DFT results

- IrGdCl₆ (C2, no. 5): DFT-HSE06 theoretical 1L band gap 3.96 eV
- BiSiTe₃ (R3̄, no. 148): DFT-HSE06 theoretical 1L band gap 1.97 eV
- GST (Ge₂Sb₂Te₅) (P3̄m1, no. 164): DFT-HSE06 theoretical 1L band gap 0.59 eV
- HgGeBr₄ (C2/m, no. 12): DFT-HSE06 theoretical 1L band gap 2.57 eV
- Zr5Se8 (Cm): r2SCAN+rVV10 theoretical 1L band gap 0.00 eV
- GeTa₂Te₄ (P2₁/c, no. 14): DFT-HSE06 theoretical 1L band gap 0.64 eV
- ZnPSeS2 (C2/m): DFT-HSE06 theoretical 1L band gap 3.03 eV
- LiSbAt₄ (C2/m, no. 12): DFT-HSE06 theoretical 1L band gap 1.86 eV
- Bi₂Ge₃Te₆ (R3̄m, no. 166): DFT-HSE06 theoretical 1L band gap 1.11 eV
- Sn₄Te₅ (P3̄m1, no. 164): r2SCAN+rVV10 theoretical 1L band gap 0.00 eV
- antimony(III) oxyfluoride (SbOF) (Pnma, no. 62): r2SCAN+rVV10 theoretical 1L band gap 3.76 eV, theoretical minimum vertical band gap of the free-standing layer 3.84 eV, theoretical single-layer band gap including spin-orbit interaction 3.70 eV
- hafnium trisulfide (HfS₃) (Cmcm, no. 63): DFT-HSE06 theoretical 1L band gap 2.00 eV